Computed values

DFT (r2SCAN) predicts that orthorhombic TmSc2Cu [Pnma] has a N(E_F) of 0.79 per eV per atom.

DFT (r2SCAN) gives orthorhombic CrNiSi [Cmcm] a theoretical energy band gap of 0.0 eV.

r2SCAN+rVV10 with HSE06 band edges gives Zn-site vanadium in tetragonal zinc aluminum telluride [I-4] (under the most favorable growth conditions for the defect) (remark: further charges may be stable) a defect formation energy E^f for a mid-gap Fermi level of 0.96 eV.

DFT (r2SCAN) gives amorphous Fe58Nb20Cr11Sc11 (remark: a learned potential made the glass) a specific heat capacity in the harmonic approximation at 100 K of 0.241 kJ/(kg K), a specific heat capacity in the harmonic approximation at 150 K of 0.314 kJ/(kg K), a specific heat capacity in the harmonic approximation at 200 K of 0.349 kJ/(kg K), a specific heat capacity in the harmonic approximation at 250 K of 0.368 kJ/(kg K), a specific heat capacity in the harmonic approximation at 300 K of 0.379 kJ/(kg K) and a specific heat capacity in the harmonic approximation at 400 K of 0.391 kJ/(kg K).

rVV10 gives trigonal ZrSn2SSe5 [P3m1] a softest optical mode frequency at q = 0 (negative if unstable) of 19.06 cm-1.

r2SCAN+rVV10 with HSE06 band edges predicts that Y-site Zr (Zr(Y)) in orthorhombic BaYAgTe3 [Cmcm] (remark: further charges may be stable) has a charge-state transition level (0/+) referenced to the VBM of 0.84 eV and a charge-state transition level (0/+) under the CBM of 0.52 eV.

DFT (r2SCAN) predicts that rhombohedral LaRuPd2Ga4 [R-3m] has an average interband dielectric loss factor ε″ over the 800–2500 nm band of 22.

DFT (r2SCAN) gives Cs2Hf6O13 [C2/m] (temperature: 300) a largest eigenvalue of κ_lat (r2SCAN, phonon BTE, T = 300 K) of 7.09 W/m-K, a mean κ_lat at 300 K with no phonon–isotope scattering (r2SCAN phonon BTE) of 4.78 W/m-K, a 4-phonon to total scattering rate ratio for heat-carrying modes (phonon BTE, r2SCAN, 300 K) of 5.3 %, a Λ at κ_cum/κ_L = 0.5 (r2SCAN phonon BTE, 300 K) of 31.5 nm, a lattice thermal conductivity κ_a at 300 K from r2SCAN BTE calculations of 2.84 W/m-K and a component of the lattice thermal conductivity tensor along b at 300 K (DFT-r2SCAN, BTE) of 7.09 W/m-K.

DFT (PBEsol) gives HfPt2 [I4/mmm] a formation enthalpy of -1.0 eV atom⁻¹.

hybrid DFT (HSE06) predicts that Na3Cu3As2Se2S6 [P1] has a theoretical lowest direct bandgap of 1.859 eV.

r2SCAN+U gives AgMgCrF6 [P-31c] a phonon cutoff frequency of 612 cm-1, a mean phonon frequency of 290 cm-1, a Debye temperature Θ_D based on the mean phonon frequency ⟨ω⟩ of 557 K, a width of the largest phonon bandgap of 32 cm-1, a ZPVE of 54.0 meV/atom and a specific heat c_v at 298 K of 0.622 kJ/(kg K).

r2SCAN+U predicts that orthorhombic CsBaCrF6 [Imma] has a spacing between the uppermost valence band and the next one of like spin of 0.00 eV and an absolute energy difference between the majority- and minority-spin VBMs of 1.54 eV.

DFT (r2SCAN) predicts that tetragonal Fe2Co2NiIrAl2 [P-4m2] has a C_abs/V of a small sphere in water (400–700 nm) of 12 μm²/μm³ and a C_abs/V of a small sphere in water (700–1350 nm) of 7.5 μm²/μm³.

DFT (r2SCAN) gives a hexagonal TbAuGe(0001) slab [P6_3mc] (outermost layer half a plane of Tb, subsurface Au) a work function of 2.4 eV.

DFT (r2SCAN) gives trigonal Ca3ZnGe5O14 [P321] an average on-site IFC (Ca) of 108 N/m, an average on-site IFC (Zn) of 157 N/m, an average on-site IFC (Ge) of 556 N/m and an average on-site IFC (O) of 257 N/m.

DFT (r2SCAN) predicts that Ti2MnIr2AuAl2 [P-4m2] has an ε″ (interband, 3 eV) of 21 and an ε″ (interband, 5 eV) of 12.

linear response in r2SCAN gives rhombohedral ScZr2N2S2 [R-3m] (spin-orbit: if heavy) a λ_e-ph of 0.31.

TASK gives monoclinic Ag4Al3GaTe8 [Cm] a theoretical lowest direct bandgap of 0.422 eV.

r2SCAN+U predicts that cubic SmMn7O12 [Im-3] has a density ρ of 5.84 g/cm3.

hybrid DFT (HSE06) predicts that tetragonal Ba2PbZr2O7 [I4/mmm] (at 10 GPa) has a theoretical energy band gap of 4.9 eV.

hybrid DFT (HSE06) gives an orthorhombic ditantalum pentoxide(021) slab [Pbam] (outermost layer O, subsurface TaO, from the bulk band edges) a CBM depth below vacuum of 5.4 eV. Experiment gives Ta2O5 (phase not stated) a surface electron affinity of 3.3 eV.

DFT (r2SCAN) predicts that orthorhombic HfIrGe [Pnma] has a ħω_p (intraband, unscreened) of 2.83 eV, a minimum principal-axis bare plasma energy ħω_p,min of 2.60 eV, a lowest-energy plasmon of 21.66 eV, a solar-weighted absorptance of an optically thick sample of 51 %, a visible light transmittance of a 10 nm film of 23 % and a hyperbolic window width of 0.00 eV.

DFT (r2SCAN) gives rhombohedral BaZn(SeO4)2 [R-3] a number of electrons in occupied 2p states per O atom of 5.0 and a VBM-referenced center of mass of the occupied O 2p partial DOS of -2.16 eV.

DFT (r2SCAN) gives rhombohedral Mo2AlC [R3m] a 4d-projected local density of states at the Fermi level per eV per molybdenum atom of 0.78, a 3p-projected local density of states at the Fermi level per eV per aluminum atom of 0.11 and a 2p-projected local density of states at the Fermi level per eV per carbon atom of 0.060.

SOGGA predicts that MgZr3Ir2NiGa2 [Amm2] has a formation enthalpy of -0.7 eV atom⁻¹.

hybrid DFT (HSE06) predicts that rhombohedral BaPdO2 [R-3] has a theoretical energy band gap of 3.0 eV.

DFT (r2SCAN) predicts that a neutral missing Cu atom (v(Cu)) in tetragonal Cu2Ge2WSe4S4 [P-42m] has a vacancy-induced change in total magnetic moment of 0.00 μ_B.

DFT (r2SCAN) predicts that CaRhAsF [P4/nmm] has a real part of the dielectric constant at a wavelength of 633 nm of 8.2 and an imaginary part of the relative permittivity at 633 nm of 4.9.

DFT (r2SCAN) gives YMg2ZrAu4 [P4/mmm] a resistivity temperature coefficient α at 300 K of 0.34 % per K, an electrical resistivity at 77 K of 5.7 micro-ohm cm, a 300 K resistivity of a 8 nm line along the most conductive of the three axes of 29 micro-ohm cm, a current-weighted average electron MFP ⟨ℓ⟩ at 300 K of 4.8 nm, a Drude scattering time τ at 300 K of 6.2 fs and an electronic thermal conductivity from the Wiedemann–Franz law at 300 K of 29 W/m-K.

hybrid DFT (HSE06) predicts that KCmCl4 [P-1] has a theoretical minimum direct energy gap of 6.01 eV and a theoretical band gap with SOC of 5.48 eV.

BEEF-vdW predicts that orthorhombic Ag3Si [Cmmm] has a softest optical mode frequency at q = 0 (negative if unstable) of -26.52 cm-1.

a dielectric-dependent hybrid+SOC gives Na0.5K0.5TaO3/KNbO3, coherently strained to (001)-oriented Na0.5K0.5TaO3 a VBM of Na0.5K0.5TaO3 relative to KNbO3 of -0.188 eV, a theoretical energy gap of Na0.5K0.5TaO3 of 3.946 eV and a theoretical energy gap of KNbO3 of 2.956 eV.